Calculated properties

Crystal; Space group; System; Functional; Remark; Result
orthorhombic ScVO4; #63; vacancy on the Sc sublattice, growth conditions most conducive to defect formation; r2SCAN with HSE06 band edges; further charges may be stable; "E_f(q = +2, EF = E_VBM) 4.36 eV; E_f(q = +1, EF = E_VBM) 5.30 eV; E_f(q = 0, EF = E_VBM) 6.54 eV; E_f(q = -1, EF = E_VBM) 7.74 eV; E_f(q = -2, EF = E_VBM) 9.30 eV; E_f(q = -3, EF = E_VBM) 10.96 eV"
β-Si3N4; #176; Cd at the Si position, growth conditions most conducive to defect formation; r2SCAN with HSE06 band edges; -; "E_f(q = -1, EF = E_VBM) 8.29 eV; E_f(q = -2, EF = E_VBM) 9.96 eV"
rhombohedral Ba3Al3As5; #167; antisite As on the Al sublattice, at (0.03, 0.48, 0.05), Wyckoff 36f, defect E_form minimized over allowed chemical potentials; r2SCAN+rVV10 with HSE06 band edges; -; "E_f(q = +2, EF = E_VBM) 0.65 eV; E_f(q = +1, EF = E_VBM) 0.81 eV; E_f(q = 0, EF = E_VBM) 0.98 eV; E_f(q = -1, EF = E_VBM) 2.21 eV; E_f(q = -2, EF = E_VBM) 3.51 eV"
pyrite-type RuS2; #205; Br at the S position, growth conditions most conducive to defect formation; r2SCAN with HSE06 band edges; further charges may be stable; "E_f(q = +1, EF = E_VBM) 0.65 eV; E_f(q = 0, EF = E_VBM) 2.21 eV"
tetragonal ZrO2; -; Si at the O position, growth conditions most conducive to defect formation; r2SCAN with HSE06 band edges; further charges may be stable; "E_f(q = +4, EF = E_VBM) -11.49 eV; E_f(q = +1, EF = E_VBM) 2.50 eV; E_f(q = 0, EF = E_VBM) 7.01 eV; E_f(q = -1, EF = E_VBM) 11.63 eV; E_f(q = -2, EF = E_VBM) 15.69 eV"
rhombohedral Ba2MgB6O12; #148; Li at the Mg position, growth conditions most conducive to defect formation; r2SCAN with HSE06 band edges; further charges may be stable; "E_f(q = 0, EF = E_VBM) 2.71 eV; E_f(q = -1, EF = E_VBM) 4.42 eV"
Cs(NH3)NH2; Pnma; Cs vacancy, in equilibrium with the phases into which the crystal would decompose; r2SCAN with HSE06 band edges; further charges may be stable; "E_f(q = 0, EF = E_VBM) 2.08 eV; E_f(q = -1, EF = E_VBM) 3.73 eV"
CsCuS4; P212121; N on S's site, site 4a at 0.15 0.36 0.85, in the growth that favours it most; r2SCAN+rVV10 with HSE06 band edges; -; "E_f(q = +1, EF = E_VBM) 1.83 eV; E_f(q = 0, EF = E_VBM) 2.53 eV; E_f(q = -1, EF = E_VBM) 4.17 eV"